[DFT (r2SCAN)] tetragonal Be1 Cd3 S4(110) surface (#121): surface energy = 0.50 J/m2
[DFT (r2SCAN)] Heusler Fe2TiGa(100) surface: surface energy = 1.93 J/m2
[DFT (r2SCAN)] triclinic Mg4 O34 Zr15(111) surface (#2) (remark: perhaps lowered by a distortion): surface energy = 1.36 J/m2
[r²SCAN+rVV10] rhombohedral F6 In1 Sb1(01-12) surface (#148): surface energy = 0.13 J/m2
[DFT-PBEsol] monoclinic C3 Cr2 Ta2(101) surface (#12), spin-restricted: surface energy = 2.51 J/m2
[r²SCAN+rVV10] tetragonal Bi3 In5(101) surface (#140) (remark: perhaps lowered by a distortion): surface energy = 0.47 J/m2
[DFT (r2SCAN)] trigonal Ge1 Li3 S2(0001) surface (#164): surface energy = 0.16 J/m2
[DFT (r2SCAN)] orthorhombic Ba3 Nb16 O23(010) surface (#65), outermost layer BaO5, subsurface 2 Nb: surface energy = 0.83 J/m2
[DFT (r2SCAN)] AgCu3V4O12 (Im-3), (100) surface, ending in half a plane of V over 4 O: surface energy = 0.98 J/m2
[DFT (r2SCAN)] Zr2InC (Cmcm), (061) surface: surface energy = 1.51 J/m2
[DFT (r2SCAN)] orthorhombic yttrium orthoscandate (YScO3) (#62), (102) surface plane: surface energy = 1.63 J/m2
[DFT (r2SCAN)] monoclinic Co2 Nd5 O12(310) surface (#12) (remark: may be polar): surface energy = 0.94 J/m2